Computed values

We ran r2SCAN + spin-orbit coupling on Heusler Ru2FeSi and found that its orbital moments (spins along a, Fe) is 0.050 μB.

We ran r2SCAN + spin-orbit coupling on Li4Ca3Cr2N6 (C2/m) and found that its orbital moments (spins along b, Cr) is -0.016 μB.

We ran r2SCAN + spin-orbit coupling on tetragonal Ta2Co2Rh (P4/mbm) and found that its orbital moments (spins along a, Co) is 0.032 μB.

We ran r2SCAN + spin-orbit coupling on tetragonal MnFe2SnN (P4/mmm) and found that its orbital moments (spins along a, N) is 0.000 μB.

When orthorhombic Ti2Co2Sn (Cmmm) is calculated with r2SCAN + spin-orbit coupling, the orbital moments (spins along c, Ti) is -0.003 μB, the orbital moments (spins along a, Ti) is 0.000 μB and the orbital moments (spins along a, Co) is 0.038 μB.

When monoclinic HfVSe4 (C2/m) is calculated with r2SCAN + spin-orbit coupling, the orbital moments (spins along b, Hf) is -0.002 μB and the orbital moments (spins along b, V) is -0.019 μB.

When tetragonal CrFeNi (I4mm) is calculated with r2SCAN + spin-orbit coupling, the orbital moments (spins along a, Ni) is 0.014 μB.

We ran r2SCAN + spin-orbit coupling on cubic Mn2VGe (Fm-3m) and found that its orbital moments (spins along a, Mn) is 0.008 μB and its orbital moments (spins along a, V) is -0.018 μB.